Computed values

crystal & space group & functional & result \\
\hline
KY2MnO5 & Immm & r2SCAN+U & density ρ 4.82 g/cm3 \\
Cs2CuAuBr6 & I4/mmm & r2SCAN+rVV10 & density ρ 5.32 g/cm3; signed distance to the hull of all other phases (positive above) -10 meV atom⁻¹; cohesive energy 2.92 eV atom⁻¹ \\